Computed values

Formula	Space group	System	Functional	Remark	Result
potassium aluminum sulfide KAlS2	C2/c	-	r2SCAN+rVV10	-	DOS effective mass m_d* of the conduction band 0.35 m_e; N_C (300 K) 5.1e+18 cm⁻³; E_CB2 − E_CB1 0.34 eV; effective hole mass 1.9 m_e; DOS effective mass m*_DOS (holes) 3.1 m_e; N_v at 300 K 1.3e+20 cm⁻³
Mo3B4	Immm	-	PET-OMat-S (machine-learned potential)	-	softest optical mode frequency at q = 0 (negative if unstable) 122.0 cm⁻¹
Fr2AsIBr4	I4mm	-	PET-MAD-S 1.6 (machine-learned potential)	without LO-TO splitting	highest-frequency Γ mode without LO–TO splitting 222 cm⁻¹
sodium lanthanum holmium telluride Na2LaHoTe4	P2/m	-	r2SCAN+rVV10	-	E_f -1.59 eV per atom
Mg2CdZnSe4	I-42m	N on Se's site	r2SCAN+rVV10 with HSE06 band edges	-	(-/0) charge transition level above the VBM 0.54 eV; (-/0) charge transition level below the CBM 2.17 eV
FeCo8 intermetallic	I4/mmm	-	PBEsol+DMFT at 600 K with a fixed double counting	-	spectral weight on magnetic ions normalised to the total at the poorer edge of the DMFT energy gap, assigned 0 if there is no gap or a broad band sets it 0.00 %; site-averaged persistent magnetic moment μ_Fe in DMFT 1.94 Bohr magnetons
nickel gallium boride Ni12GaB5	Immm	-	r²SCAN	-	free-carrier plasma frequency 2.47 eV; √⟨v_F²⟩ 2.19 ×10⁵ m/s; λ × ρ_0 19.4 ×10⁻¹⁶ Ω m²; ω_p,min 2.18 eV; ω_p,max 2.72 eV; best-axis ρλ 16.9 ×10⁻¹⁶ Ω m²
TaMnRu2 intermetallic	P4/mmm	-	r²SCAN	-	PDOS(E_F) of tantalum 5d orbitals per eV per atom of Ta 0.31; PDOS(E_F) of manganese 3d orbitals per eV per atom of Mn 0.24; PDOS(E_F) of ruthenium 4d orbitals per eV per atom of Ru 0.41